DFT results

* CdS(0001) with a CoSi2 overlayer: r²SCAN with HSE06 band edges (remark: this method failed a lab check: a barrier's change between two contacts on one III–V crystal; this method failed a lab check: a barrier's change between two nitrides or other such compounds on Si or Ge) electron Schottky barrier 0.51 eV, hole Schottky barrier 1.66 eV
* Pd(111)/Ta2O5(111) (B-type pentoxide structure) interface: r²SCAN+rVV10 with HSE06 band edges electron Schottky barrier 1.72 eV
* P6/mmm AlB2(0001) on R-3 ZnTiO3(0001): r²SCAN+rVV10 with HSE06 band edges (remark: this method failed a lab check: a barrier's change between two metals on one substrate) electron Schottky barrier 0.56 eV, hole Schottky barrier 4.20 eV
* 3C-SiC(110) with an YTe overlayer: r²SCAN with HSE06 band edges (remark: this method failed its lab check) electron Schottky barrier 0.92 eV, hole Schottky barrier 1.31 eV